DFT results

We ran r2SCAN on IrMgSc2 (P4/mmm, tetragonal) and found that its N(EF) with SOC is 0.66 per eV per atom and its cohesion energy calculated with SO coupling is 4.62 eV per atom.

We ran r2SCAN on IrMg4Pt3 (P4/mmm, tetragonal) and found that its N(EF) with SOC is 0.31 per eV per atom and its cohesion energy calculated with SO coupling is 4.31 eV per atom.